Calculated properties

| compound | symmetry | case | method | remark | result |
|---|---|---|---|---|---|
| Ba3Cr2O8 | R-3m | - | r²SCAN+D4 | - | formation energy -2.8 eV per atom |
| Ba2 O6 Pt1 Ti1 | #225 | at a temperature of 300 K | r²SCAN | - | frequency below which heat is carried (50%) 74 cm-1; frequency below which heat is carried (90%) 226 cm-1 |
| Ca5 S11 Sn3 | #2 | - | r²SCAN+rVV10 shifted to the HSE06 gap | - | refractive index at 589 nm (at 22° from b) 2.36; refractive index at 589 nm (at 38° from c) 2.41; refractive index at 589 nm (at 51° from a) 2.46 |
| PrMg3 | Fm-3m | - | r²SCAN | - | states at the Fermi level 0.45 per eV per atom |
| tetragonal SnF4(001) covered by cubic Ag(100), lattice match 2 | - | - | r²SCAN+rVV10 with HSE06 band edges | this method failed a lab check: a barrier's change between two metals on one substrate | electron barrier 0.0345 eV; hole barrier 5.51 eV |
| film of BaMg on a-HfSiO4 | - | - | r²SCAN | a learned potential made the glass | work function of the parted electrode 2.349 eV |
| benitoite-type BaSnSi3O9 | - | F substitutional on O, Wyckoff 12l, x/a = 0.09, y/b = 0.41, z/c = 0.11 | r²SCAN with HSE06 band edges | - | zero phonon line (hole capture at charge -1) 4.30 eV; relaxation energy (hole capture at charge -1) 2.71 eV; mean phonon energy (hole capture at charge -1) 45 meV; classical barrier to nonradiative capture (hole capture at charge -1) 0.24 eV; emission peak if radiative (hole capture at charge -1) 1.60 eV; emission width at 300 K (hole capture at charge -1) 0.98 eV |
| DyH3 | P-3c1 | holes | r²SCAN + spin-orbit coupling | The undoped crystal's own electrons and holes change the coefficient by 10 μV/K or more up to 10¹⁹ per cm³ at 300 K, up to 10¹⁹ at 600 K and up to 10²⁰ at 900 K, and the second set's often at heavier doping and lower temperature too. Those values hang on the gap, and on giving electrons and holes the same relaxation time. r2SCAN can close a real gap. In the DFT code and without spin-orbit coupling, HSE06 gives these bands a gap of 0.22 eV | Seebeck coefficient at 900 K (doping 1e+18 per cm³) 15 μV/K; Seebeck coefficient at 900 K (doping 1e+19 per cm³) 35 μV/K; Seebeck coefficient at 900 K (doping 1e+20 per cm³) 106 μV/K |